First-principles data

crystal	space group	theory	remark	result
SiC	Imm2	rev-vdW-DF2	-	volume of the unit cell (12 atoms) 153.4 Å³; volume per atom 12.78 Å³
ZnPb₃S₃Se	R3m	DFT-PBEsol	-	volume of the unit cell (hexagonal axes) 565.9 Å³; number of atoms in the cell 24
Pt₄HfSi₃	Pm	WC	-	volume of the unit cell (Z = 1) 129.3 Å³
SnSiGe2	Pm	SevenNet-l3i5 (machine-learned potential)	-	volume of the unit cell 302.3 Å³; number of formula units Z 3
Ta₂Co₃Cu	R-3m	DFT-r2SCAN	doubtful: the cells may be in different spin or electronic states, so their differences needn't come from the stated change	volume of the unit cell (hexagonal axes, 18 atoms) 226.4 Å³
Sn₃PtS₆Se₂	P3m1	rVV10	-	volume of the unit cell 282.1 Å³; number of formula units Z 1
TaNb2Mo3	Cmmm	mBEEF	-	volume of the unit cell (12 atoms) 195.2 Å³
La2NiCrO6	P63/mmc	r²SCAN+rVV10	-	volume of the unit cell (Z = 2) 242.8 Å³